DFT results

Compound, Space group, System, Theory, Remark, E(0/-) - E_VBM [eV], E_CBM - E(0/-) [eV]
Y2ZnSe4, Fd-3m, Mg on Y's site, r2SCAN+rVV10 with HSE06 band edges, further charges may be stable, 0.14, 0.92